N2 O6 Pd1 (space group P21/c, monoclinic), Li interstitial, chemical potential limit: equilibrium with host decomposition phases / r2SCAN+rVV10 with HSE06 band edges (remark: further charges may be stable) / formation energy with Fermi level in mid gap: 2.53 eV
IrTe2 (space group Pa-3) / r2SCAN+rVV10 / formation energy: -0.26 eV per atom
sodium strontium uranium selenide (Na2Sr2USe6) (space group C2/m, monoclinic) / DFT-HSE06 / calculated band gap: 1.92 eV
Mn-Fe-Ga compound MnFe4Ga (space group P-1, triclinic), (-221) face / DFT-r2SCAN / surface energy: 2.05 J/m²
B3 O8 Rb2 Sb1 (space group P21/c, monoclinic), O-site F, Wyck. 4e, frac. coords [0.05, 0.65, 0.71] / DFT-HSE06 / transition level above valence band (+1/-1): 3.64 eV / transition level below conduction band (+1/-1): 2.03 eV
calcium copper gold arsenide (Ca2Cu4AuAs3) (space group P-4m2, tetragonal) / DFT-r2SCAN / nearest neighbours (Cu–As): 2.32 Å / nearest neighbours (Cu–Au): 2.53 Å / nearest neighbours (Ca–As): 3.13 Å
potassium zinc arsenide (K4ZnAs2) (space group R-3m, rhombohedral), K-site Ba, 6c position, (x, y, z) = (0, 0, 0.21), growth chemical potentials minimizing the defect's E_form / r2SCAN+rVV10 with HSE06 band edges / formation energy with Fermi level at valence band top (charge +1): -0.73 eV / formation energy with Fermi level at valence band top (charge 0): 0.64 eV
Zn2NI (space group Pnma), electrons / HSE06+SOC / Seebeck coefficient at 900 K (doping 1e+18 per cm³): -434 μV/K / Seebeck coefficient at 900 K (doping 1e+19 per cm³): -241 μV/K / Seebeck coefficient at 900 K (doping 1e+20 per cm³): -88 μV/K
Ti-Nb-In compound TiNbIn (space group C2/m, monoclinic) / DFT-r2SCAN / plasma frequency: 2.99 eV / rms Fermi velocity: 2.94 ×10⁵ m/s / resistivity times mean free path: 18.1 ×10⁻¹⁶ Ω m² / lowest plasma frequency: 2.26 eV / highest plasma frequency: 3.91 eV / resistivity times mean free path along best axis: 10.9 ×10⁻¹⁶ Ω m²
N3 O11 Rb1 U1 (space group R-3c, rhombohedral) / DFT-r2SCAN / elastic constant (C11): 15.2 GPa / elastic constant (C12): 12.6 GPa / elastic constant (C13): 8.1 GPa / elastic constant (C33): 32.2 GPa / elastic constant (C44): 4.6 GPa / elastic constant (C14): -1.0 GPa
Cu1 S3 Sb1 (space group R-3, rhombohedral), Sb vacancy, at the defect's most favorable μ limit / r2SCAN+rVV10 with HSE06 band edges (remark: further charges may be stable) / formation energy with Fermi level in mid gap: 2.48 eV
Al1 Hf3 Ni1 Pt2 Sb1 Sn1 (space group Imm2, orthorhombic), neutral Ni vacancy, nickel chemical potential at its upper limit / DFT-r2SCAN / formation energy: 3.05 eV